r²SCAN+rVV10 run on Pt₂Si₃(0001)/HgF₂(111) interface (remark: this method failed a lab check: work of separation) finished: work of interfacial separation = 2.33 J m⁻²
r²SCAN+rVV10 run on Ga(010) coating on rutile-structured TiO₂(101) (remark: this method failed a lab check: a work of adhesion's change between two substrates) finished: work of separation (WoS) = 0.97 J m⁻², W_adh (upper limit 2 × metal surface energy) = 0.97 J m⁻², θ_c = 106 degrees
r²SCAN+rVV10 run on ScSe(100)/ZnCO₃(101̄4) interface (remark: this method failed a lab check: work of separation) finished: work of interfacial separation = 0.737 J m⁻²
r²SCAN+rVV10 run on TaN(101̄1) (P6̄m2)/hexagonal Si₃N₄(101̄0) interface (remark: this method failed a lab check: work of separation) finished: work of interfacial separation = 4.50 J m⁻²
r²SCAN+rVV10 run on B₆P(0001)/hexagonal MoTe₂(0001) interface finished: work of interfacial separation = 0.753 J m⁻², smallest cross-interface atomic separation = 2.40 angstrom, dipole potential step across the interface = 0.243 eV
r²SCAN+rVV10 run on Cu(001) coating on S-terminated Ti₂SC(0001) finished: work of separation (WoS) = 2.08 J m⁻², W_adh (upper limit 2 × metal surface energy) = 2.08 J m⁻², θ_c = 88.4 degrees, interface spacing = 1.99 angstrom
r²SCAN+rVV10 run on Au(111)/YCuS₂(001) interface (remark: this method failed a lab check: work of separation) finished: work of interfacial separation = 0.636 J m⁻²
r²SCAN+rVV10 run on BaMg₂As₂(0001)/Pr₂O₂Te(101) interface, lattice match 2 finished: work of interfacial separation = 1.18 J m⁻², smallest cross-interface atomic separation = 1.94 angstrom, dipole potential step across the interface = 1.67 eV
r²SCAN+rVV10 run on P21/m Ir4Si5(100) on P63/mmc Mg(10-10), fit 4 finished: work of interfacial separation = 2.26 J m⁻², smallest cross-interface atomic separation = 2.57 angstrom, contact potential difference = 1.08 eV
r²SCAN+rVV10 run on Ba₂TiSi₂O₈(100)/AlInN₂(100) [wurtzite (11-20)] interface finished: work of interfacial separation = 1.64 J m⁻², smallest cross-interface atomic separation = 1.72 angstrom, dipole potential step across the interface = -1.96 eV
r²SCAN+rVV10 run on Pnnm FeSe2(010) on P63/mmc MoTe2(0001) finished: work of interfacial separation = 0.31 J m⁻², smallest cross-interface atomic separation = 3.48 angstrom, dipole potential step across the interface = 0.23 eV
r²SCAN+rVV10 run on MoSe₂(0001)/WSe₂(0001) interface, lattice match 2 finished: work of interfacial separation = 0.321 J m⁻², smallest cross-interface atomic separation = 3.52 angstrom, dipole potential step across the interface = 0.0307 eV
r²SCAN+rVV10 run on Nb₅Si₃(101)/AlN(112̄0) interface (remark: this method failed a lab check: work of separation) finished: work of interfacial separation = 2.61 J m⁻²
r²SCAN+rVV10 run on ZrGe₂(010)/DyH₂(111) interface finished: work of interfacial separation = 2.38 J m⁻², smallest cross-interface atomic separation = 2.84 angstrom, contact potential difference = 2.38 eV
r²SCAN+rVV10 run on P4/mmm CoPt(001) on Fm-3m TaN(100) finished: work of interfacial separation = 3.57 J m⁻², smallest cross-interface atomic separation = 2.42 angstrom, contact potential difference = 2.25 eV
r²SCAN+rVV10 run on trigonal Si₃N₄(101̄0)/CaF₂(110) interface finished: work of interfacial separation = 1.81 J m⁻², smallest cross-interface atomic separation = 1.62 angstrom, dipole potential step across the interface = 1.44 eV
r²SCAN+rVV10 run on YVO₄(100)/KHoS₂(0001) interface finished: work of interfacial separation = 0.317 J m⁻², smallest cross-interface atomic separation = 2.73 angstrom, dipole potential step across the interface = 2.68 eV
r²SCAN+rVV10 run on cubic C(100)/BeP₂(111̄) interface finished: work of interfacial separation = 3.38 J m⁻², smallest cross-interface atomic separation = 1.72 angstrom
r²SCAN+rVV10 run on NaBr(100)/cubic CuI(110) interface, lattice match 2 finished: work of interfacial separation = 0.207 J m⁻², smallest cross-interface atomic separation = 2.54 angstrom, dipole potential step across the interface = -0.621 eV
r²SCAN+rVV10 run on Pm-3m NiAl(110) on P4/mmm BaNb7O9(001) finished: work of interfacial separation = 1.47 J m⁻², smallest cross-interface atomic separation = 2.13 angstrom, contact potential difference = 1.84 eV
r²SCAN+rVV10 run on δ-NbN(100)/Sb(0001) interface finished: work of interfacial separation = 0.768 J m⁻², smallest cross-interface atomic separation = 2.93 angstrom, contact potential difference = -1.19 eV
r²SCAN+rVV10 run on ScAl₃(111)/Ba₃P₂O₈(0001) interface (remark: this method failed a lab check: work of separation) finished: work of interfacial separation = 0.46 J m⁻²
r²SCAN+rVV10 run on LaScO₃(100)/LaFeO₃(100) interface finished: work of interfacial separation = 2.80 J m⁻², smallest cross-interface atomic separation = 2.02 angstrom, dipole potential step across the interface = -0.385 eV
r²SCAN+rVV10 run on P6/mmm SrAg5(0001) on P-6m2 LiPd(0001) finished: work of interfacial separation = 2.43 J m⁻², smallest cross-interface atomic separation = 2.61 angstrom, contact potential difference = -1.61 eV